r²SCAN gives IrPTe (space group P213) an electron–LO-phonon coupling constant α$_{e}$ of 0.224, an electron-polaron binding energy E$_{b}$ of 7.5 meV, an electron polaron mass of 0.71 m_e, a hole Fröhlich coupling constant of 0.169, a polaron binding energy for holes of 5.7 meV and a h⁺ polaron eff. mass of 0.38 m_e.